compound & symmetry & functional & remark & result \\
\hline
scandium aluminate & C2/m & MACE-MPA-0 (machine-learned potential) & - & unit cell volume 231.2 Å³; number of atoms in the cell 20 \\
Ga$_2$Ru$_3$V$_3$ & R3m & HSEsol & - & unit cell volume (hexagonal axes) 310.1 Å³; number of atoms in the cell 24 \\
Cs$_2$Se$_3$ & Cmc2$_1$ & PET-OMAD-S (machine-learned potential) & - & unit cell volume (Z = 4) 716.1 Å³ \\
Mn5NiO8 & R-3m & MACE-MPA-0 (machine-learned potential) & not the ground state & unit cell volume (hexagonal axes) 481.5 Å³; number of atoms in the cell 42; volume per atom 11.46 Å³ \\
Al$_3$GaInN$_5$ & Imm2 & r²SCAN & - & unit cell volume (20 atoms) 230.8 Å³ \\
IrSc$_2$O$_6$ & P4$_2$/mnm & r²SCAN & - & unit cell volume 210.1 Å³; number of atoms in the cell 18; volume per atom 11.67 Å³ \\
AlGa$_2$N$_3$ & P6$_3$mc & PBE & - & unit cell volume 136.6 Å³; number of atoms in the cell 12; volume per atom 11.39 Å³ \\
Al$_2$LuSi$_2$ & P-3m1 & rev-vdW-DF2 & - & unit cell volume 96.22 Å³; number of atoms in the cell 5; volume per atom 19.24 Å³ \\
VZrAs$_2$ & P6$_3$mc & SevenNet-l3i5 (machine-learned potential) & not the ground state & unit cell volume 148.9 Å³; number of atoms in the cell 8 \\
Mg$_3$Si$_2$ & R-3c & r²SCAN & - & unit cell volume (hexagonal axes, Z = 6) 590.7 Å³ \\
HfZrPt & P4/mmm & r²SCAN & - & unit cell volume (Z = 2) 117.5 Å³ \\
Zr$_6$C$_2$N & P-31m & PBEsol & - & unit cell volume 148.6 Å³; number of atoms in the cell 9; volume per atom 16.51 Å³ \\
TlKRb$_2$I$_4$ & P2/m & r²SCAN & - & unit cell volume 379.1 Å³; number of formula units Z 1 \\
PdLa$_2$Ca & Pnma & r²SCAN & - & unit cell volume 514.7 Å³; number of formula units Z 4; volume per atom 32.17 Å³ \\
NiCoRu$_4$Ta$_2$ & P4/mmm & PBEsol & - & unit cell volume (Z = 1) 108.1 Å³ \\
Hg$_2$CuBS$_4$ & C2 & PET-MAD-S 1.6+D3(BJ) (machine-learned potential) & - & unit cell volume (16 atoms) 301.9 Å³ \\
GaPtEu & Pnma & r²SCAN & - & unit cell volume (Z = 4) 248.9 Å³ \\
RhHgCd & I4/mmm & r²SCAN & - & unit cell volume (Z = 4) 251.6 Å³ \\
Cr$_2$V$_2$C$_3$ & C2/m & r²SCAN & - & unit cell volume (Z = 2) 136.1 Å³ \\
nickel disilicide & Fm-3m & PBE & - & unit cell volume (Z = 4) 161.3 Å³; volume per atom 13.44 Å³ \\
ZrNiCuIn & F-43m & r²SCAN & - & unit cell volume (16 atoms) 253.0 Å³ \\
Pt$_5$Mn$_2$Ge & Cmmm & r²SCAN & - & unit cell volume (16 atoms) 239.5 Å³ \\
Mn$_2$VH$_2$ & C2/m & r²SCAN & - & unit cell volume 91.00 Å³; number of atoms in the cell 10; volume per atom 9.100 Å³ \\
cubic magnesium stannide & - & LDA & - & unit cell volume 299.8 Å³; number of formula units Z 4 \\
Mo$_3$Ti & R-3m & EAM (force field) & - & unit cell volume (hexagonal axes) 192.1 Å³; number of atoms in the cell 12 \\
ZnSnSb2 & I-42d & r²SCAN & - & unit cell volume (16 atoms) 504.5 Å³ \\
Sn$_2$CdMgP$_4$ & I-4 & PET-OMat-S+D3(BJ) (machine-learned potential) & - & unit cell volume (16 atoms) 398.2 Å³ \\
Zn$_3$Mg$_2$O$_5$ & Cm & r²SCAN & - & unit cell volume 236.1 Å³; number of formula units Z 2 \\
CsCl-type InRh & - & MACE-MPA-0 (machine-learned potential) & - & unit cell volume 33.95 Å³; number of formula units Z 1 \\
BeZn$_4$S$_5$ & I-4 & HSE06 & - & unit cell volume 373.4 Å³; number of formula units Z 2 \\
Zn$_6$SSe$_5$ & P3m1 & PBE & - & unit cell volume (Z = 1) 275.6 Å³ \\
Al$_4$Ir$_5$Mo & P4/mmm & PBEsol & - & unit cell volume 135.9 Å³; number of atoms in the cell 10 \\